Q: What does r2SCAN meta-GGA give for Ti5B2Si [I4/mcm]?
A: The unit-cell volume (Z = 4) is 429.0 Å³.

Task: estimate the GGA-PBE result for cubic IrAsSe [P213].
Answer: unit-cell volume (Z = 4) 217.2 Å³

Q: What does GGA-PBE give for Co2PtPd3Ni6 [Pmm2]?
A: The unit-cell volume (12 atoms) is 150.4 Å³ and the volume per atom is 12.53 Å³.

Q: What does optB88-vdW give for tetragonal Cr5Si3 [I4/mcm]?
A: The unit-cell volume (Z = 4) is 377.3 Å³.